{"formula": "CaZnGeO4", "sg": "Cmcm, no. 63", "xc": "r2SCAN meta-GGA", "ΔE_f [eV per atom]": -2.24}
{"formula": "WMoTe3Se", "sg": "P3m1, no. 156", "xc": "r2SCAN+rVV10", "ΔE_f [eV per atom]": -0.30}
{"formula": "SrVP2O8", "sg": "C2/m, no. 12", "xc": "rVV10", "remark": "doubtful: it includes the strain energy of another functional's geometry", "ΔE_f [eV per atom]": -2.65}
{"formula": "Hf2PtAl2", "sg": "P4/mbm, no. 127", "xc": "r2SCAN meta-GGA", "ΔE_f [eV per atom]": -0.80}